Simulation summary

[HSE06] Na3Mg2MoO6 (space group C2/m): sizes of the largest moments within atomic spheres (Mo) = 0.53 μB